Calculated properties

| crystal | symmetry | case | theory | remark | result |
|---|---|---|---|---|---|
| MoWCr4 | F-43m, cubic | 1/1 SL | DFT (LDA) | - | mean density of states in a window of roughly ±0.4 eV centred on EF 1.357 states/eV per atom |
| RbAgBaI4 | P21/m | - | r2SCAN+rVV10 | - | distance to the convex hull 28 meV/atom; E_coh per atom 3.17 eV/atom; mass density 4.77 g/cm^3; formation energy E_f calculated with spin–orbit coupling (SOC) -1.431 eV/atom |
| Ga4TeS3 | Cm, monoclinic | free-standing 2D crystal, 2-layer slab | PET-OMAD-S+D3(BJ) (machine-learned potential) | - | cleavage energy Ecl 0.45 J/m^2 |
| sinoite (Si2N2O) | - | complex of oxygen-site fluorine and a nitrogen vacancy | hybrid DFT (HSE06) | F_O–v_N(0) can rearrange into a lower defect; F_O–v_N can rearrange into a lower defect; v_N can rearrange into a lower defect | complex binding energy for (F_O-V_N)^{×} formed from F_O^{•} + V_N′ (positive if bound) 1.82 eV |
| 1L-WSe2/CuZn(110) interface | - | - | r2SCAN+rVV10 with HSE06 band edges | this method failed a lab check: a barrier's change between two contacts, against spectra | n-type Schottky barrier height 0.642 eV; p-type Schottky barrier height 1.11 eV |
| a-Hf0.75Si0.13Ge0.12Ox | - | - | r2SCAN+rVV10 | a learned potential made the glass | Cahill-Pohl minimum thermal conductivity at 300 K 0.91 W/m·K; high-T Cahill-Watson-Pohl minimum thermal conductivity 1.0 W/m·K; compressional wave velocity 4.67 km/s; transverse sound velocity 2.59 km/s |
| TiVO4 | Cm, monoclinic | - | r2SCAN+U | - | magnetic moment on the vanadium atom 0.76 μ_B |
| RbGdBeTe3 | Cmcm, orthorhombic | - | r2SCAN+rVV10 | - | electron effective mass m* 0.74 mₑ |